Computed values

Calculations on orthorhombic CdBa$_2$AsP (space group Cmc2$_1$, #36) with r2SCAN+rVV10 yield a unit cell volume of 624.0 Å³ and a number of formula units Z of 4.
Calculations on tetragonal Pb$_2$SbF (space group P4/mmm, #123) with PBEsol yield a unit cell volume (Z = 1) of 107.4 Å³.